| crystal | space group | theory | result |
|---|---|---|---|
| Sr2Ag5Al3 | Ibam | r2SCAN meta-GGA | imaginary part of the interband dielectric function at 0.5 eV 66; imaginary part of the interband dielectric function at 0.75 eV 63; imaginary part of the interband dielectric function at 1 eV 54; imaginary part of the interband dielectric function at 1.25 eV 37; imaginary part of the interband dielectric function at 1.5 eV 25; imaginary part of the interband dielectric function at 2 eV 15 |
| La3Zn4Si2 | C2/m | r2SCAN meta-GGA | imaginary part of the interband dielectric function at 3 eV 11; imaginary part of the interband dielectric function at 5 eV 9.5 |
| Pd8Ga2Ge | Immm | r2SCAN meta-GGA | imaginary part of the interband dielectric function at 0.5 eV 62; imaginary part of the interband dielectric function at 0.75 eV 48; imaginary part of the interband dielectric function at 1 eV 37; imaginary part of the interband dielectric function at 1.25 eV 30; imaginary part of the interband dielectric function at 1.5 eV 26; imaginary part of the interband dielectric function at 2 eV 20 |
| Y5Ga2Si2 | Cmce | r2SCAN meta-GGA | imaginary part of the interband dielectric function at 0.5 eV 45; imaginary part of the interband dielectric function at 0.75 eV 36; imaginary part of the interband dielectric function at 1 eV 24; imaginary part of the interband dielectric function at 1.25 eV 20; imaginary part of the interband dielectric function at 1.5 eV 17; imaginary part of the interband dielectric function at 2 eV 16 |
| La2AlGe3 | Imm2 | r2SCAN meta-GGA | imaginary part of the interband dielectric function at 0.5 eV 63; imaginary part of the interband dielectric function at 0.75 eV 40; imaginary part of the interband dielectric function at 1 eV 39; imaginary part of the interband dielectric function at 1.25 eV 26; imaginary part of the interband dielectric function at 1.5 eV 23; imaginary part of the interband dielectric function at 2 eV 14 |
| YMgPt2P2 | P63/mmc | r2SCAN meta-GGA | imaginary part of the interband dielectric function at 3 eV 6.8; imaginary part of the interband dielectric function at 5 eV 6.6 |
| WMo | P4/nmm | r2SCAN meta-GGA | imaginary part of the interband dielectric function at 3 eV 25; imaginary part of the interband dielectric function at 5 eV 25 |
| Ca2Ag5Zn5 | Pmmm | r2SCAN meta-GGA | imaginary part of the interband dielectric function at 3 eV 4.8; imaginary part of the interband dielectric function at 5 eV 5.0 |
| Sr3Ni | Cmcm | r2SCAN+rVV10 | imaginary part of the interband dielectric function at 0.5 eV 63; imaginary part of the interband dielectric function at 0.75 eV 47; imaginary part of the interband dielectric function at 1 eV 25; imaginary part of the interband dielectric function at 1.25 eV 19; imaginary part of the interband dielectric function at 1.5 eV 18; imaginary part of the interband dielectric function at 2 eV 11 |
| Ba2Ir3 | Cmce | r2SCAN meta-GGA | imaginary part of the interband dielectric function at 0.5 eV 43; imaginary part of the interband dielectric function at 0.75 eV 34; imaginary part of the interband dielectric function at 1 eV 22; imaginary part of the interband dielectric function at 1.25 eV 25; imaginary part of the interband dielectric function at 1.5 eV 23; imaginary part of the interband dielectric function at 2 eV 15 |
| YPt5Ge | P4/mmm | r2SCAN meta-GGA | imaginary part of the interband dielectric function at 0.5 eV 5.2; imaginary part of the interband dielectric function at 0.75 eV 15; imaginary part of the interband dielectric function at 1 eV 17; imaginary part of the interband dielectric function at 1.25 eV 22; imaginary part of the interband dielectric function at 1.5 eV 26; imaginary part of the interband dielectric function at 2 eV 32 |
| Mn6Ga2CN | Fm-3m | r2SCAN meta-GGA | imaginary part of the interband dielectric function at 3 eV 15; imaginary part of the interband dielectric function at 5 eV 10 |
| Rh7Ga | Fm-3m | r2SCAN meta-GGA | imaginary part of the interband dielectric function at 0.5 eV 134; imaginary part of the interband dielectric function at 0.75 eV 61; imaginary part of the interband dielectric function at 1 eV 51; imaginary part of the interband dielectric function at 1.25 eV 49; imaginary part of the interband dielectric function at 1.5 eV 46; imaginary part of the interband dielectric function at 2 eV 23 |
| PtIn4 | I4/mmm | r2SCAN meta-GGA | imaginary part of the interband dielectric function at 3 eV 9.7; imaginary part of the interband dielectric function at 5 eV 4.9 |
| Mg2Au3Sn | P4/mmm | r2SCAN meta-GGA | imaginary part of the interband dielectric function at 0.5 eV 98; imaginary part of the interband dielectric function at 0.75 eV 90; imaginary part of the interband dielectric function at 1 eV 63; imaginary part of the interband dielectric function at 1.25 eV 51; imaginary part of the interband dielectric function at 1.5 eV 41; imaginary part of the interband dielectric function at 2 eV 19 |
| Hf2Se3 | P21/m | r2SCAN meta-GGA | imaginary part of the interband dielectric function at 0.5 eV 38; imaginary part of the interband dielectric function at 0.75 eV 33; imaginary part of the interband dielectric function at 1 eV 30; imaginary part of the interband dielectric function at 1.25 eV 18; imaginary part of the interband dielectric function at 1.5 eV 8.3; imaginary part of the interband dielectric function at 2 eV 3.9 |